DFT results

With DFT (PBE), we obtain for MgY2Fe2 [P4/mbm] a conventional cell volume of 211.4 Å³ and a number of formula units Z of 2.

Calculations on fresnoite-type V3Rb2O8 with r²SCAN+U yield a conventional cell volume of 452.9 Å³ and a number of formula units Z of 2.

Calculations on Zn2MgO3 [P3m1, trigonal] with DFT-LDA yield a conventional cell volume of 68.69 Å³ and a number of atoms in the cell of 6.

With PW91, we obtain for AlGa2PAs2 [P3m1, trigonal] a conventional cell volume (Z = 1) of 136.2 Å³.

Calculations on ZrSSe [P3m1, trigonal] with r²SCAN+D3(BJ) yield a conventional cell volume (3 atoms) of 72.30 Å³ and a volume per atom of 24.10 Å³.

Calculations on LaTiSbO6 [P-1] with HSEsol yield a conventional cell volume (Z = 4) of 477.0 Å³ and a volume per atom of 13.25 Å³.

With r2SCAN meta-GGA, we obtain for VK3O4 [I-42m, tetragonal] a conventional cell volume of 296.0 Å³ and a number of formula units Z of 2.

Calculations on Rb5Tl2Pb2F11 [I4/mmm] with r2SCAN meta-GGA yield a conventional cell volume of 798.8 Å³, a number of atoms in the cell of 40 and a volume per atom of 19.97 Å³.